formula  space group  theory  remark  result
Al2SbP  I-42d  r2SCAN + spin-orbit coupling  -  undoped Seebeck coefficient (900 K) -277 μV/K
Ca3Te2S  P-3m1  r2SCAN + spin-orbit coupling  -  undoped Seebeck coefficient (900 K) -257 μV/K
Sr3GeO  Imma  HSE06 + spin-orbit coupling  -  undoped Seebeck coefficient (c, 300 K) 159 μV/K; undoped Seebeck coefficient (c, 600 K) 28 μV/K; undoped Seebeck coefficient (c, 900 K) 6 μV/K
Ag3O  P-31m  HSE06 + spin-orbit coupling  -  undoped Seebeck coefficient (300 K) -114 μV/K; undoped Seebeck coefficient (600 K) -96 μV/K; undoped Seebeck coefficient (900 K) -85 μV/K
Y2CF2  P-3m1  r2SCAN + spin-orbit coupling  The undoped crystal's own electrons and holes change the coefficient by 10 μV/K or more up to 10¹⁸ per cm³ at 900 K, and the second set's often at heavier doping and lower temperature too. Those values hang on the gap, and on giving electrons and holes the same relaxation time. r2SCAN usually makes a gap too narrow. HSE06 gives these bands a gap of 1.94 eV  undoped Seebeck coefficient (900 K) -565 μV/K
β-AgVO3  Cm  r2SCAN + spin-orbit coupling  The holes are so heavy that they may hop rather than move in bands, which the calculation assumes  undoped Seebeck coefficient (best conducting, 900 K) -540 μV/K
Ba4Si2Te5Se3  P1  r2SCAN + spin-orbit coupling  -  undoped Seebeck coefficient (900 K) -105 μV/K
ZrSe3  Cmcm  r2SCAN + spin-orbit coupling  The undoped crystal's own electrons and holes change the coefficient by 10 μV/K or more up to 10¹⁹ per cm³ at 600 K and up to 10²⁰ at 900 K, and the second set's often at heavier doping and lower temperature too. Those values, of which some even have their sign reversed, hang on the gap, and on giving electrons and holes the same relaxation time. r2SCAN usually makes a gap too narrow  undoped Seebeck coefficient (c, 300 K) 946 μV/K; undoped Seebeck coefficient (c, 600 K) 563 μV/K; undoped Seebeck coefficient (c, 900 K) 430 μV/K